Computed values

When BaSrVS₄ (space group No. 11) is calculated with r²SCAN+U+rVV10 and HSE06, the band center of the strongest IR absorption is 408 cm-1, the IIR of the strongest band is 637 km/mol, the ΣI_IR is 2508 km/mol and the maximum polar-mode LO frequency ωLO is 500 cm-1.
We ran r²SCAN on Nb₂FePtSn₂ (space group No. 122) and found that its band center of the strongest IR absorption is 269 cm-1, its IIR of the strongest band is 1922 km/mol, its ΣI_IR is 4832 km/mol and its maximum polar-mode LO frequency ωLO is 312 cm-1.
We ran r²SCAN+rVV10 and r²SCAN on Ba4BiSbO (space group I4mm) and found that its band center of the strongest IR absorption is 209 cm-1, its IIR of the strongest band is 1429 km/mol, its ΣI_IR is 2929 km/mol and its maximum polar-mode LO frequency ωLO is 257 cm-1.
We ran r²SCAN+U and HSE06 on Mg3Cr2O8 (space group C2221) and found that its band center of the strongest IR absorption is 748 cm-1, its IIR of the strongest band is 2194 km/mol, its ΣI_IR is 11688 km/mol and its maximum polar-mode LO frequency ωLO is 953 cm-1.
When half-Heusler LiZnN is calculated with r²SCAN, the band center of the strongest IR absorption is 344 cm-1, the IIR of the strongest band is 1173 km/mol, the ΣI_IR is 2103 km/mol and the maximum polar-mode LO frequency ωLO is 614 cm-1.
We ran r²SCAN+U and HSE06 on CrMoO₄ (space group No. 109) and found that its band center of the strongest IR absorption is 564 cm-1, its IIR of the strongest band is 2050 km/mol, its ΣI_IR is 7850 km/mol and its maximum polar-mode LO frequency ωLO is 787 cm-1.
We ran r²SCAN+U and HSE06 on MnSeO3 (space group P21/c) and found that its band center of the strongest IR absorption is 658 cm-1, its IIR of the strongest band is 388 km/mol, its ΣI_IR is 2591 km/mol and its maximum polar-mode LO frequency ωLO is 890 cm-1.
We ran r²SCAN on Sr₂Pd₃O₈ (space group No. 12) and found that its band center of the strongest IR absorption is 494 cm-1, its IIR of the strongest band is 1782 km/mol, its ΣI_IR is 7520 km/mol and its maximum polar-mode LO frequency ωLO is 655 cm-1.